Calculated properties

formula; symmetry; functional; remark; result
Pb3ZrSn2O9; Pmm2; r2SCAN+rVV10; -; unit cell volume (15 atoms) 208.2 Å³
La3AuCu2; P4/mmm; PBEsol; -; "unit cell volume (Z = 1) 144.2 Å³; volume per atom 24.03 Å³"
K4FeSb3S8; P-1; r2SCAN+rVV10; -; conventional cell volume (Z = 2) 912.3 Å³
In3Al2GaP6; C2/m; PBEsol; -; "conventional cell volume 437.0 Å³; number of formula units Z 2; volume per atom 18.21 Å³"
Pd3CuGa2; Ibam; PBEsol; -; "conventional cell volume 344.1 Å³; number of formula units Z 4"
ZnMnS2; R3m; LDA; not the ground state; "cell volume V (hexagonal axes) 233.7 Å³; number of formula units Z 3; volume per atom 19.47 Å³"
Ca2Co3As4; P4mm; LDA; -; cell volume (Z = 1) 146.1 Å³
ordered In0.75Al0.25Se; I-42m; PET-OMat-S (machine-learned potential); -; "unit-cell volume 446.0 Å³; number of atoms in the cell 16; volume per atom 27.88 Å³"
Nb4Ir; I4/m; PET-OMat-S (machine-learned potential); -; "unit cell volume (Z = 2) 174.6 Å³; volume per atom 17.46 Å³"
W5NbRh2; P-4m2; PBEsol; -; "unit-cell volume 123.6 Å³; number of atoms in the cell 8"
ScTiP2; P4/mmm; r2SCAN; -; unit cell volume (4 atoms) 68.17 Å³
ordered CaCuSb0.5P0.5; P-6m2; r2SCAN; -; "unit cell volume 125.7 Å³; number of atoms in the cell 6; volume per atom 20.95 Å³"
K11Sb4; Pm-3m; r2SCAN; -; unit cell volume (15 atoms) 600.9 Å³
MgWSe4; P2/c; r2SCAN; -; "cell volume V 284.7 Å³; number of atoms in the cell 12"
SiS2-type BeCl2; -; r2SCAN+rVV10; -; "volume of the conventional unit cell 260.0 Å³; number of atoms in the cell 12"
NbWS2Se2; P3m1; rev-vdW-DF2; -; "volume of the conventional unit cell 238.5 Å³; number of formula units Z 2; volume per atom 19.87 Å³"
C8H14NO7V; P-1; r2SCAN+rVV10; -; "volume of the unit cell 553.0 Å³; number of formula units Z 2"
Al8Se7S; P3m1; PET-MAD-S 1.6+D3(BJ) (machine-learned potential); -; "cell volume 391.8 Å³; number of formula units Z 1"
ZrV3N4; I4/mmm; PET-MAD-S 1.6 (machine-learned potential); -; "unit cell volume 154.4 Å³; number of atoms in the cell 16; volume per atom 9.649 Å³"
AgCuHgSiSe4; I-4; r2SCAN+rVV10; -; "unit-cell volume (Z = 2) 380.5 Å³; volume per atom 23.78 Å³"
Mg3SeTe2; Imm2; PET-MAD-S 1.6 (machine-learned potential); -; "cell volume (12 atoms) 372.9 Å³; volume per atom 31.08 Å³"
Cr2B3; Cmcm; r2SCAN; -; "volume of the conventional unit cell 154.3 Å³; number of formula units Z 4"
Cs3Tl3GeBr8; R-3m; r2SCAN+rVV10; -; unit cell volume (hexagonal axes, 45 atoms) 1890 Å³
Y4In2O; I4/mmm; r2SCAN; -; "cell volume V 352.8 Å³; number of atoms in the cell 14; volume per atom 25.20 Å³"